r²SCAN run on trigonal Y3Zn2Al (P-3m1, No. 164) finished: bulk modulus = 66 GPa
r2SCAN+rVV10 run on C2H6NaO3PSe (P21/c) finished: bulk modulus = 10 GPa
r²SCAN run on monoclinic Rh4Si3Sb (Pm, No. 6) finished: bulk modulus = 182 GPa
PET-OMAD-S (machine-learned potential) run on hexagonal BaHfAu2Ga2 (P-6m2, No. 187) finished: bulk modulus = 76 GPa
PBEsol run on tetragonal LuCr2Ga4 (I4/mmm, No. 139) finished: bulk modulus = 140 GPa
r²SCAN run on tetragonal Nb2Fe (I4/mmm, No. 139) finished: bulk modulus = 171 GPa
r²SCAN run on rhombohedral SrSc2Mg9 (R-3m, No. 166) finished: bulk modulus = 39 GPa
PBEsol run on orthorhombic SrPd2As2 (Fmmm, No. 69) finished: bulk modulus = 92 GPa